Calculated properties

At the DFT-r2SCAN level, cubic Fe4HfV [F-43m] shows an imaginary dielectric function ε2 (interband only) at 0.5 eV of 53, an imaginary dielectric function ε2 (interband only) at 0.75 eV of 51, an imaginary dielectric function ε2 (interband only) at 1 eV of 32, an imaginary dielectric function ε2 (interband only) at 1.25 eV of 36, an imaginary dielectric function ε2 (interband only) at 1.5 eV of 44 and an imaginary dielectric function ε2 (interband only) at 2 eV of 30.
At the DFT-r2SCAN level, hexagonal CaPd6Si4 [P-6m2] shows an imaginary dielectric function ε2 (interband only) at 3 eV of 11 and an imaginary dielectric function ε2 (interband only) at 5 eV of 7.6.